Computed values

Cs2CdZnP2 [Ibam] / HSE06 / calculated smallest direct gap 0.96 eV / calculated band gap with SOC 0.92 eV
BaBiO3 [Pm-3m] / r²SCAN, from the Fermi surface / mean free-carrier plasma frequency ω$_{pl}$ 4.06 eV
Au$_2$MgNi [P4/mmm] / r²SCAN / worst-axis resistivity scaling figure of merit ρ$_0$ × λ 26.8 ×10⁻¹⁶ Ω m²
K2BaHgBi2 [Pmc21] / r²SCAN+rVV10 / nearest-neighbour Hg–Bi distance 3.05 angstrom / nearest-neighbour K–Bi distance 3.41 angstrom / nearest-neighbour Ba–Bi distance 3.55 angstrom
Ag$_2$B$_4$Zr$_3$ [R-3m] / r²SCAN / rigidity modulus 77.9 GPa / elastic modulus 199 GPa
C$_{14}$H$_{11}$ClN$_2$O [P-1] / r²SCAN+rVV10 / ΔH$_f$ -0.1 eV/atom
La$_3$O$_8$PuRb$_3$ [R-3m] / r²SCAN+U / number of electrons in occupied 4p states per Rb atom 5.9 / DOS-weighted average of E − E$_{VBM}$ over occupied Rb 4p states -11.04 eV / number of electrons in occupied 5d states per La atom 1.2 / DOS-weighted average of E − E$_{VBM}$ over occupied La 5d states -2.65 eV / number of electrons in occupied 4f states per La atom 0.2 / DOS-weighted average of E − E$_{VBM}$ over occupied La 4f states -1.79 eV
As$_2$Ba$_4$BrH [R-3m], +3% (0001) biaxial strain, out-of-plane dimension fixed / HSE06 (remark: without LO-TO splitting) / maximum zone-center phonon frequency (no LO-TO splitting) 544 cm^-1
B$_2$LaRu$_3$ [P6/mmm] / r²SCAN / absorption cross section per particle volume (C$_{abs}$/V) for a small sphere immersed in water, 400 to 700 nm 14 μm²/μm³ / absorption cross section per particle volume (C$_{abs}$/V) for a small sphere immersed in water, 700 to 1350 nm 5.5 μm²/μm³
Br$_6$TlV$_2$ [C2/m] / r²SCAN+U+rVV10 / modulus of the V atomic spin moment with SO coupling 2.27 Bohr magnetons / net spin moment with SOC 5.00 μB per formula unit
C$_3$Sc$_3$Si [Cmcm] / r²SCAN / incompressibility 149 GPa
orthorhombic perovskite lanthanum gallate, substitutional chlorine on the oxygen site (Cl$_\text{O}$), 4c (-0.01, 0.25, 0.93) / r²SCAN with HSE06 band edges (remark: further charges may be stable) / unpaired electron count at charge +1 0.00 / unpaired electron count at charge 0 1